Within r2SCAN+rVV10, orthorhombic CsPd4Sb2 (No. 65) is found to have a conventional cell volume (Z = 2) of 339.1 Å³. tetragonal Sr11Sb10 (No. 139) was studied in r2SCAN+rVV10, where its conventional cell volume equals 2853 Å³, its number of atoms in the cell equals 84 and its volume per atom equals 33.97 Å³.